Simulation summary

At the DFT-r2SCAN level, the (100) Zn₃Sb₄O₆F₆ surface [I4̄3m] (terminated by half a plane of O₂F₂ over 2 Sb) shows a filled surface-state level above Ev of 0.21 eV and a directionally averaged tensile surface stress of 1.1 N/m.
At the DFT (LDA) level, Mg₂ZnI₆ [C2/m] shows a formation energy per atom of -1.21 eV per atom.
According to r2SCAN+rVV10 with HSE06 band edges, Ag vacancy in Ag2InAlSe4 [I-4] (site 2c at 0 0.5 0.25) has an acceptor ionization energy (0/−) of 0.09 eV and an acceptor level (0/−) below Ec of 1.52 eV.
According to r2SCAN+rVV10, C₉H₅ClN₂OS [P1̄] has a S NQCC (absolute value) of 42.3 MHz, a max. NQR freq. (S) of 23.0 MHz, a Vzz at the Cl nucleus of 34.9 ×10²¹ V/m², a η of the EFG at Cl of 0.08, a Cl NQCC (absolute value) of 69.0 MHz and a max. NQR freq. (Cl) of 34.6 MHz.
According to DFT-r2SCAN, CaLaAg4 [F-43m] has a Re(ε) at 633 nm of -9.7 and an imaginary part of the dielectric function at 633 nm of 11.
At the DFT-r2SCAN level, Ag₂Ga₂Bi [I4/mmm] shows an interband imaginary permittivity ε″ at 3 eV of 9.2 and an interband imaginary permittivity ε″ at 5 eV of 3.4.
At the DFT-r2SCAN level, Mg₂Ta₂O₇ [C2/m] (-1.5% uniaxial strain along [100]) shows a theoretical smallest direct gap of 4.483 eV.
At the r2SCAN with HSE06 band edges level, a N-on-O substitution in BaAl₄O₇ [Pmn2₁] (site 4b at 0.22 0.86 0.33) shows an E_ZPL (electron capture, initial charge 0) of 3.57 eV, a reorganisation energy λ for electron capture by a centre of charge 0 of 1.56 eV, a mean phonon energy Eph for capture of an electron by the 0 charge state of 70 meV, a lower-bound estimate of the Huang–Rhys parameter S for electron trapping in charge state 0 of 22.2 and a vertical emission energy for radiative electron capture by the 0 state of 2.01 eV.